DFT results

When Cr5B3 [I4/mcm] (6 GPa) is calculated with r2SCAN meta-GGA, the ΔV/V is -1.844 %. We ran r2SCAN+rVV10 on tetragonal CuAlSe2 (101) on top of tetragonal AgAlS2 (101) and found that its reversible work per unit area to separate the interface into two free surfaces is 1.33 J/m2, its minimum atom–atom separation across the interface is 2.28 Å and its interfacial dipole is -0.13 eV. When AlB2N3 [P3m1] (biaxially strained by +2% in the (11-20) plane, cell otherwise fixed) is calculated with HSE06 hybrid DFT, the calculated minimum direct energy gap is 5.611 eV. We ran PET-OMat-S (machine-learned potential) on Ta2TiRh9 [P-3m1] and found that its lowest zone-centre optic mode frequency (negative when imaginary) is 96.97 1/cm. We ran r2SCAN+rVV10 on lead(II) hexanoate [P-1] and found that its Vzz(Pb) is -24.8 ×10²¹ V/m² and its quadrupole asymmetry parameter for lead is 0.46. When V4Ru5In [P4/mmm] is calculated with r2SCAN meta-GGA, the enthalpy of formation is -0.3 eV atom⁻¹. We ran GGA-PBEsol on niobium gallium carbide MAX phase and found that its lowest zone-centre optic mode frequency (negative when imaginary) is 83.11 1/cm. We ran r2SCAN with HSE06 band edges on the V_Te defect in MoTeO6 [R-3] (host decomposition products as atomic reservoirs) (remark: further charges may be stable) and found that its ΔHf (EF = E_VBM + Eg/2) is 4.94 eV. When YInCl6 [C2/c] is calculated with vdW-DF-cx (remark: doubtful), the reciprocal of the direction-averaged inverse hole effective mass is 2.019 m_e. When IrGa4Al [I4/mcm] is calculated with GGA-PBEsol, the calculated VBM–CBM gap is 0.0 eV. We ran r2SCAN meta-GGA on Sr2LaBiO6 [P21/c] and found that its dω/dP of the highest-frequency phonon is 6.5 cm-1/GPa, its Grueneisen coefficient of the highest-lying vibrational mode is 1.22, its minimum Grüneisen coefficient of vibrational modes with wavenumbers of at least 50 cm-1 is 0.1 and its bulk modulus is 117 GPa. When Ba4AgO [Cmcm] is calculated with r2SCAN meta-GGA, the net spin moment is 0.1 μB per atom. We ran HSE06 + SOC on the interface of Si0.625Ge0.34375Sn0.03125 with Ge0.8125Si0.1875 grown on Ge(001) and found that its conduction band offset ΔEc (positive if lower in Si0.625Ge0.34375Sn0.03125) is 0.392 eV, its valence band offset ΔEv (positive if lower in Ge0.8125Si0.1875) is -0.216 eV, its calculated band gap of Si0.625Ge0.34375Sn0.03125 is 0.649 eV and its calculated band gap of Ge0.8125Si0.1875 is 0.824 eV. We ran r2SCAN+U on NiSn3F9 [Cc] and found that its enthalpy of formation is -2.3 eV atom⁻¹. We ran r2SCAN meta-GGA on Cs2ZnRu(CN)6 [Fm-3m] and found that its Vzz(Cs) is 0.00 ×10²¹ V/m², its Vzz(Zn) is 0.00 ×10²¹ V/m², its Vzz(Ru) is 0.00 ×10²¹ V/m², its Vzz(C) is -6.07 ×10²¹ V/m², its quadrupole asymmetry parameter for carbon is 0.00 and its Vzz(N) is -5.85 ×10²¹ V/m². We ran r2SCAN+U on Ba3Mn2TiO9 [P63/mmc] and found that its first-order pressure coefficient of the electronic gap is 27.7 meV/GPa, its calculated hydrostatic deformation potential of the gap (dE_g/dlnV) is -4.14 eV, its calculated dE_g^dir/d ln V is -4.14 eV, its logarithmic derivative of the magnetic moment with respect to volume is 0.45 and its incompressibility K is 150 GPa. When RbHS2O7 [P21/c] is calculated with r2SCAN meta-GGA, the n(Rb 4p) per atom summed over filled states is 6.0, the occupied Rb 4p band centre relative to the VBM is -7.54 eV, the n(H 1s) per atom summed over filled states is 0.4, the occupied H 1s band centre relative to the VBM is -8.73 eV, the n(S 3p) per atom summed over filled states is 1.4 and the occupied S 3p band centre relative to the VBM is -6.33 eV. We ran r2SCAN meta-GGA on the 119Sn Mössbauer spectrum of antiperovskite Fe3SnN [Pm-3m] and found that its Sn isomer shift relative to CaSnO3 or SnO2 is 1.74 mm/s and its nuclear quadrupole splitting of Sn is 0.00 mm/s. We ran HSE06 hybrid DFT on BaSrSn2Ge2Sb2As2 [P42] and found that its enthalpy of formation is -0.5 eV atom⁻¹. When Na6PuO6 [R-3] is calculated with r2SCAN meta-GGA, the distance to the convex hull is 7 meV/atom, the cohesive energy is 4.12 eV atom⁻¹, the mass density is 4.43 g/cm3 and the ΔHf (incl. SOC) is -2.089 eV atom⁻¹. We ran r2SCAN meta-GGA on MgSn2O3 [Pnma] and found that its B/G is 1.55, its P-wave velocity VP is 4.23 km s⁻¹, its transverse sound velocity is 2.49 km s⁻¹, its average speed of sound is 2.76 km s⁻¹, its Debye temp. is 329 K and its lower limit of lattice thermal conductivity is 0.82 W m⁻¹ K⁻¹. When Cs2P2SO5 [Imm2] (+2% biaxial strain in the (001) plane, other dimensions held) is calculated with r2SCAN meta-GGA, the lowest zone-centre optic mode frequency (negative when imaginary) is -50.22 1/cm, the ε∞ (isotropic average) is 2.260 and the n_avg (long-wavelength limit, mean over directions) is 1.503. When MgCd2F6 [P42/mnm] is calculated with r2SCAN meta-GGA, the n(Cd 4d) per atom summed over filled states is 10, the occupied Cd 4d band centre relative to the VBM is -4.64 eV, the n(F 2p) per atom summed over filled states is 5.8 and the occupied F 2p band centre relative to the VBM is -1.74 eV. We ran r2SCAN+rVV10 on hexagonal BaAg5 (11-21) on top of tetragonal Ba4Sb2O (001) and found that its closest atomic contact across the interface is 2.91 Å and its interfacial dipole is 0.912 eV.